DFT results

crystal, space group, method, remark, result
Hf3TiO8, "P-43m, #215", MACE-MPA-0 (machine-learned potential), -, unit cell volume 130.6 Å³; number of formula units Z 1; volume per atom 10.88 Å³
stannic oxide (SnO2), "C2/m, #12", vdW-DF-C09, -, unit cell volume 263.8 Å³; number of atoms in the cell 18
stannite-type Cu2ZnSiTe4, -, r²SCAN, -, unit cell volume (16 atoms) 425.4 Å³; volume per atom 26.59 Å³
TiNi2Si2, I4/mmm, r2SCAN+rVV10, -, unit cell volume (10 atoms) 126.4 Å³; volume per atom 12.64 Å³
aluminium tetraoxycarbide (Al4CO4), "Cmc2_1, #36", r²SCAN, -, unit cell volume (Z = 4) 445.7 Å³
RbInF2Cl2, "P4/mmm, #123", PBEsol+D3(BJ), -, unit cell volume 140.2 Å³; number of formula units Z 1
In8Se, "I4/mmm, #139", r²SCAN, -, unit cell volume (Z = 2) 476.8 Å³
AlB2-type chromium diboride, -, GGA-PBEsol, not the ground state, unit cell volume 22.06 Å³; number of atoms in the cell 3; volume per atom 7.353 Å³
KVN2, "Fd-3m, #227", HSE, -, unit cell volume 546.5 Å³; number of atoms in the cell 32
Li3Au, "Fm-3m, #225", r²SCAN, -, unit cell volume (16 atoms) 245.0 Å³
Al5Ga3B2As10, "R3m, #160", PET-OMat-S (machine-learned potential), -, unit cell volume (hexagonal axes) 1304 Å³; number of formula units Z 3; volume per atom 21.73 Å³
Hf2RuPdP2, "Pmm2, #25", GGA-PBEsol, -, unit cell volume (6 atoms) 103.6 Å³
Al2Ge2Te5, "P-3m1, #164", r2SCAN+D4, -, unit cell volume 272.5 Å³; number of formula units Z 1
BeCd2S2Se, "Imm2, #44", PBEsol+D3(BJ), -, unit cell volume (Z = 2) 254.5 Å³
CuPt3Al8, "Pm-3m, #221", r²SCAN, -, unit cell volume (Z = 1) 202.0 Å³
TaC, P-62m, r2SCAN+SOC, -, unit cell volume (6 atoms) 72.64 Å³
In2ZrCl6, P-3m1, TM, -, unit cell volume (Z = 1) 237.8 Å³; volume per atom 26.42 Å³
Ni2ZrGe, P63/mmc, r²SCAN, -, unit cell volume (8 atoms) 113.9 Å³
HfZrS4, "P2_1/m, #11", GGA-PBEsol, -, unit cell volume 234.2 Å³; number of atoms in the cell 12
Mo2S3Se, "P3m1, #156", PBE+D3(BJ), -, unit cell volume (6 atoms) 107.1 Å³
AgAl4, "R-3m, #166", AM05, -, "unit cell volume (hexagonal axes, Z = 3) 242.2 Å³"
ZrPdAg, I4mm, PET-OMat-S (machine-learned potential), -, unit cell volume (Z = 2) 109.8 Å³; volume per atom 18.30 Å³
Ti4InC2, "Cmcm, #63", r²SCAN, -, unit cell volume (Z = 4) 388.6 Å³
Cu2ZnSnTe2Se2, C2, r2SCAN+rVV10, -, unit cell volume (Z = 2) 406.1 Å³
AuGaO2, "P6_3/mmc, #194", HSE12s, -, unit cell volume (Z = 2) 95.03 Å³
Ag2GeS3, "Cmc2_1, #36", GGA-PBEsol, -, unit cell volume 517.2 Å³; number of formula units Z 4
Ir2ZnGe, "Fm-3m, #225", rSCAN, -, unit cell volume (16 atoms) 221.5 Å³; volume per atom 13.85 Å³
GaCrO3, "R3c, #161", HSE, -, unit cell volume (hexagonal axes) 289.8 Å³; number of atoms in the cell 30
Pt5Ga3, Pbam, BEEF-vdW, -, unit cell volume (Z = 2) 248.7 Å³; volume per atom 15.54 Å³
chalcopyrite magnesium germanium diphosphide, -, HSE06+D3, -, unit cell volume (16 atoms) 339.4 Å³
InAgO, "P4/mmm, #123", r2SCAN+rVV10, -, unit cell volume (Z = 1) 51.45 Å³; volume per atom 17.15 Å³
Sc2InAlO6, "P-6m2, #187", GGA-PBEsol, -, unit cell volume (10 atoms) 116.7 Å³